First-principles data

We ran PBEsol on Ca2Co2Cu in #71 and found that its volume of the conventional unit cell (Z = 2) is 177.1 Å³. When ZrPd2Si3 in #139 is calculated with PBEsol, the volume of the conventional unit cell (Z = 4) is 382.1 Å³. We ran r2SCAN on Ir2BeSi in #123 and found that its volume of the conventional unit cell (4 atoms) is 47.40 Å³. When Lu2O3 in Ia-3 is calculated with r2SCAN, the volume of the conventional unit cell (80 atoms) is 1111 Å³ and the volume per atom is 13.89 Å³.